Task: estimate the r²SCAN result for YbCdPb (space group P-62m).
Answer: cell volume 243.6 Å³ and number of atoms in the cell 9

Task: estimate the r2SCAN+rVV10 result for orthorhombic K2NaInP2 (potassium sodium indium phosphide) (space group Ibam).
Answer: conventional cell volume (24 atoms) 644.6 Å³

Task: estimate the rigid-ion Morse (force field) result for orthorhombic BaGeO3 (space group P212121).
Answer: cell volume V 352.4 Å³ and number of atoms in the cell 20

Q: What does r2SCAN+rVV10 give for monoclinic Tl2MgNpS4 (thallium magnesium neptunium sulfide) (space group P2/m)?
A: The volume of the unit cell is 196.2 Å³ and the number of formula units Z is 1.

Q: What does r2SCAN+SOC give for cubic Ag2P (silver phosphide) (space group Fm-3m)?
A: The cell volume is 222.0 Å³ and the number of atoms in the cell is 12.

Task: estimate the GGA-PBE result for hexagonal Hf5Sn3 intermetallic (space group P63/mcm).
Answer: unit cell volume 353.8 Å³ and number of atoms in the cell 16

Q: What does GGA-PBEsol give for Cs2AgBiI6 double perovskite?
A: The unit-cell volume is 1700 Å³ and the number of atoms in the cell is 40.

Task: estimate the GGA-PBEsol result for monoclinic VAg intermetallic (space group P21/m).
Answer: conventional cell volume 59.77 Å³ and number of atoms in the cell 4

Q: What does MACE-MPA-0 (machine-learned potential) give for perovskite-type GdRh3B?
A: The conventional cell volume (5 atoms) is 75.21 Å³ and the volume per atom is 15.04 Å³.

Q: What does PET-OMAD-S (machine-learned potential) give for trigonal InAl2PAs2 (space group P3m1)?
A: The unit-cell volume (6 atoms) is 142.1 Å³.

Task: estimate the r²SCAN result for rock-salt LaP (space group Fm-3m).
Answer: cell volume (8 atoms) 223.3 Å³

Task: estimate the MACE-MPA-0 (machine-learned potential) result for K2SrSiO4 (space group I-42m).
Answer: cell volume V (16 atoms) 283.1 Å³

Task: estimate the SevenNet-0 (machine-learned potential) result for rhombohedral Ba2SbBr (space group R-3m).
Answer: volume of the unit cell (hexagonal axes) 499.4 Å³, number of formula units Z 3 and volume per atom 41.62 Å³

Q: What does r²SCAN give for orthorhombic MgHg2Te3 (magnesium mercury telluride) (space group Cmc21)?
A: The unit cell volume (24 atoms) is 838.3 Å³ and the volume per atom is 34.93 Å³.

Task: estimate the PET-OMAD-S (machine-learned potential) result for orthorhombic PbSiGe2 (space group Pmm2).
Answer: cell volume V 104.1 Å³, number of atoms in the cell 4 and volume per atom 26.03 Å³

Task: estimate the SevenNet-0 (machine-learned potential) result for BaPdSi3 (space group I4mm).
Answer: cell volume 202.2 Å³, number of formula units Z 2 and volume per atom 20.22 Å³